DFT results

Q: What does r2SCAN give for FeNi5Pt2 (Pbam)?
A: The formation energy relative to the convex hull is 2 meV/atom, the cohesive energy per atom is 5.08 eV atom⁻¹, the total DOS at the Fermi energy is 0.71 per eV per atom, the bare electronic specific heat coefficient γ is 13.36 mJ/(mol K²), the theoretical density is 12.73 g/cm3 and the formation enthalpy with spin-orbit coupling is -0.160 eV atom⁻¹.

Task: estimate the r2SCAN result for Ba2RhZn4 (I4/mmm).
Answer: formation energy relative to the convex hull 85 meV/atom, cohesive energy per atom 2.45 eV atom⁻¹, total DOS at the Fermi energy 0.63 per eV per atom, bare electronic specific heat coefficient γ 10.29 mJ/(mol K²) and theoretical density 5.30 g/cm3

Q: What does r2SCAN give for Ca3Pt6Al2 (Im-3m)?
A: The formation energy relative to the convex hull is 45 meV/atom, the cohesive energy per atom is 5.38 eV atom⁻¹, the total DOS at the Fermi energy is 0.35 per eV per atom, the bare electronic specific heat coefficient γ is 9.0 mJ/(mol K²), the theoretical density is 10.45 g/cm3 and the formation enthalpy with spin-orbit coupling is -1.024 eV atom⁻¹.

Q: What does r2SCAN give for Sc3Zn2Ga (P4/mmm)?
A: The formation energy relative to the convex hull is 13 meV/atom, the cohesive energy per atom is 3.47 eV atom⁻¹, the total DOS at the Fermi energy is 0.73 per eV per atom, the bare electronic specific heat coefficient γ is 10.32 mJ/(mol K²) and the theoretical density is 5.02 g/cm3.

Q: What does r2SCAN give for TaMnGe (P-62m)?
A: The formation energy relative to the convex hull is 0.0 meV/atom, the cohesive energy per atom is 5.36 eV atom⁻¹, the total DOS at the Fermi energy is 0.40 per eV per atom, the bare electronic specific heat coefficient γ is 2.85 mJ/(mol K²), the theoretical density is 11.4 g/cm3 and the formation enthalpy with spin-orbit coupling is -0.336 eV atom⁻¹.

Task: estimate the r2SCAN result for Nb4W2Mo3 (P-3m1).
Answer: formation energy relative to the convex hull 19 meV/atom, cohesive energy per atom 6.60 eV atom⁻¹, total DOS at the Fermi energy 0.50 per eV per atom, bare electronic specific heat coefficient γ 10.62 mJ/(mol K²), theoretical density 11.41 g/cm3 and formation enthalpy with spin-orbit coupling -0.083 eV atom⁻¹

Task: estimate the r2SCAN result for Sc3Ru2Cd (P4/mmm).
Answer: formation energy relative to the convex hull 0.0 meV/atom, cohesive energy per atom 4.86 eV atom⁻¹, total DOS at the Fermi energy 0.59 per eV per atom, bare electronic specific heat coefficient γ 8.34 mJ/(mol K²) and theoretical density 6.84 g/cm3

Task: estimate the r2SCAN result for CaIrInSn (C2/m).
Answer: formation energy relative to the convex hull 0.0 meV/atom, cohesive energy per atom 4.32 eV atom⁻¹, total DOS at the Fermi energy 0.41 per eV per atom, bare electronic specific heat coefficient γ 3.84 mJ/(mol K²), theoretical density 8.64 g/cm3 and formation enthalpy with spin-orbit coupling -0.596 eV atom⁻¹

Task: estimate the r²SCAN+U result for TlAcMn2O6 (Imm2).
Answer: formation energy relative to the convex hull 55 meV/atom, total DOS at the Fermi energy 0.18 per eV per atom, bare electronic specific heat coefficient γ 4.3 mJ/(mol K²), theoretical density 8.82 g/cm3 and formation enthalpy with spin-orbit coupling -2.177 eV atom⁻¹

Q: What does r2SCAN give for TiNb3N4 (Pm-3m)?
A: The formation energy relative to the convex hull is 178 meV/atom, the cohesive energy per atom is 6.70 eV atom⁻¹, the total DOS at the Fermi energy is 0.46 per eV per atom, the bare electronic specific heat coefficient γ is 8.64 mJ/(mol K²) and the theoretical density is 7.60 g/cm3.

Q: What does r2SCAN give for Mg4PtSn3 (P4/mmm)?
A: The formation energy relative to the convex hull is 137 meV/atom, the cohesive energy per atom is 3.07 eV atom⁻¹, the total DOS at the Fermi energy is 0.38 per eV per atom, the bare electronic specific heat coefficient γ is 7.20 mJ/(mol K²), the theoretical density is 6.31 g/cm3 and the formation enthalpy with spin-orbit coupling is -0.272 eV atom⁻¹.

Q: What does r2SCAN give for YAu4Si2 (Cmmm)?
A: The formation energy relative to the convex hull is 0.0 meV/atom, the cohesive energy per atom is 4.35 eV atom⁻¹, the total DOS at the Fermi energy is 0.28 per eV per atom, the bare electronic specific heat coefficient γ is 4.55 mJ/(mol K²), the theoretical density is 12.14 g/cm3 and the formation enthalpy with spin-orbit coupling is -0.492 eV atom⁻¹.